DFT results

| Crystal | Space group | Functional | Remark | Result |
|---|---|---|---|---|
| Hf6NiSn2 | P-62m | r2SCAN | - | cell volume (Z = 1) 185.6 Å³ |
| AgInGeO₄ | I4̄ | r2SCAN | - | cell volume (14 atoms) 229.6 Å³; volume per atom 16.40 Å³ |
| MgBe₃Se₄ | Amm2 | r2SCAN+rVV10 | - | cell volume 308.0 Å³; number of atoms in the cell 16 |
| Fe₂IrPt₃Ni₂ | Pmmm | PET-OMat-S (machine-learned potential) | - | cell volume (Z = 1) 108.3 Å³ |
| In₂GaAlAs₄ | R3m | PBEsol | - | cell volume (hexagonal axes) 611.0 Å³; number of formula units Z 3 |
| Fe₅Pt₃ | P4/mmm | PBEsol | - | cell volume (Z = 1) 103.4 Å³ |
| Sc3Si | Pm-3m | LDA | - | cell volume 74.04 Å³; number of formula units Z 1 |
| HgTl₄S₂ | P1̄ | r2SCAN | - | cell volume (Z = 1) 234.8 Å³ |
| In₃GaTe₄ | P3m1 | PBE+D3 | - | cell volume 279.5 Å³; number of formula units Z 1; volume per atom 34.94 Å³ |
| Cu₆In₂N | Fm3̄m | PET-OMat-S (machine-learned potential) | - | cell volume (36 atoms) 487.9 Å³ |
| Tl₂MoO₂S₂ | C2/c | r2SCAN | - | cell volume (Z = 4) 677.9 Å³ |
| BaB₆ | Pm3̄m | r2SCAN | - | cell volume (7 atoms) 78.02 Å³ |
| HfV₃C₄ | C2/m | PET-OMat-S (machine-learned potential) | - | cell volume (Z = 2) 158.5 Å³ |
| Cu₂AgZn | P4/mmm | HSE06 | doubtful: it relaxed to a cell whose proportions differ from the given one's by over 8% | cell volume (Z = 1) 55.97 Å³ |
| MgZn₃Si₃As₆Se | R3 | r2SCANh | - | cell volume (hexagonal axes, 42 atoms) 927.4 Å³; volume per atom 22.08 Å³ |
| Ag₃NbSe₄ | P4̄3m | r2SCAN+rVV10 | - | cell volume (8 atoms) 229.8 Å³ |
| Ti₂RuRhCo₂Al₂ | P4̄m2 | PET-OMat-S (machine-learned potential) | - | cell volume 106.1 Å³; number of formula units Z 1; volume per atom 13.27 Å³ |
| Rb₂PdC₂ | P3̄m1 | PET-MAD-S 1.6+D3(BJ) (machine-learned potential) | - | cell volume (Z = 1) 127.9 Å³ |
| Ti₃InN₄ | Pm3̄m | PBEsol | - | cell volume 81.72 Å³; number of formula units Z 1 |
| Ga₂Al₃P₅ | C2 | PBEsol | - | cell volume 406.7 Å³; number of formula units Z 2 |
| B-type Sm₂O₃ | - | r2SCAN+D3 | - | cell volume (30 atoms) 444.6 Å³ |
| Al3InAs2Sb2 | Fmm2 | LDA | - | cell volume 851.9 Å³; number of formula units Z 4 |
| La16VSi11 | P-4 | PBEsol | - | cell volume 764.4 Å³; number of formula units Z 1; volume per atom 27.30 Å³ |
| RuTaO₅ | P2₁/c | r2SCAN | - | cell volume (Z = 4) 317.8 Å³ |